First-principles data

| Crystal | Space group | Theory | Result |
|---|---|---|---|
| tetragonal TiHfAu | P4/nmm | HSE06 | unit cell volume 113.4 Å³; number of atoms in the cell 6; volume per atom 18.90 Å³ |
| tetragonal Ag$_{2}$Al | P4/nmm | r2SCAN | unit cell volume (Z = 2) 100.7 Å³ |
| tetragonal Hf$_{2}$TaWC$_{4}$ | I4/mmm | PBEsol | unit cell volume (Z = 2) 180.3 Å³; volume per atom 11.27 Å³ |
| Na3PO4 | P-43n | r2SCAN | unit cell volume 204.5 Å³; number of atoms in the cell 16 |
| orthorhombic BaPdIn$_{3}$ | Cmcm | r2SCAN | unit cell volume (Z = 4) 541.6 Å³ |
| tetragonal Ti$_{2}$Tl | I4/mmm | HISS | unit cell volume (Z = 2) 109.4 Å³; volume per atom 18.24 Å³ |
| tetragonal CaMgAu$_{2}$Sn | I-4m2 | optB86b-vdW | unit cell volume (10 atoms) 228.9 Å³ |
| monoclinic AuZnGaAs$_{2}$ | P2/m | PBE | unit cell volume 103.6 Å³; number of atoms in the cell 5 |
| cubic perovskite RbZnF3 | Pm-3m | r2SCAN | unit cell volume 69.30 Å³; number of formula units Z 1 |
| monoclinic FeVO$_{3}$(OH) | Cc | r²SCAN+U | unit cell volume (28 atoms) 255.6 Å³ |
| tetragonal LaAu$_{6}$Si$_{2}$ | P4/mmm | N12 | unit cell volume 163.5 Å³; number of formula units Z 1; volume per atom 18.16 Å³ |
| tetragonal Ga$_{3}$P$_{2}$As | I-4m2 | GFN1-xTB (tight binding) | unit cell volume 275.5 Å³; number of atoms in the cell 12 |
| MoRh6Ga | P4/mmm | r2SCAN | unit cell volume 111.1 Å³; number of formula units Z 1 |
| ErVGe | P4/nmm | r2SCAN | unit cell volume (6 atoms) 113.0 Å³ |
| tetragonal CsPbCl$_{2}$Br | P4/mmm | PBEsol | unit cell volume (5 atoms) 186.2 Å³ |
| tetragonal CuHg$_{2}$BSe$_{4}$ | I-42m | r²SCAN+rVV10 | unit cell volume (16 atoms) 357.3 Å³ |
| hexagonal La$_{2}$CuNiSb$_{2}$ | P-6m2 | PBEsol | unit cell volume (6 atoms) 140.9 Å³ |
| tetragonal MoAl$_{3}$ | I4/mmm | PBEsol | unit cell volume 119.2 Å³; number of atoms in the cell 8; volume per atom 14.90 Å³ |
| monoclinic W$_{4}$Se$_{5}$Te$_{3}$ | Cm | PET-OMAD-S+D3(BJ) (machine-learned potential) | unit cell volume 489.5 Å³; number of formula units Z 2 |
| trigonal HfZrNbN$_{3}$ | P3m1 | PBE | unit cell volume 69.34 Å³; number of atoms in the cell 6 |
| tetragonal K$_{2}$PdBr$_{4}$ | P4/mmm | PBE | unit cell volume 251.3 Å³; number of atoms in the cell 7 |
| orthorhombic Sb$_{2}$Te$_{2}$Se | Immm | MACE-MPA-0 (machine-learned potential) | unit cell volume (Z = 2) 323.3 Å³ |
| orthorhombic NiB | Pnma | PBEsol | unit cell volume 62.92 Å³; number of atoms in the cell 8 |
| tetragonal W$_{6}$Ge | P4/mmm | r2SCAN | unit cell volume (Z = 2) 219.1 Å³ |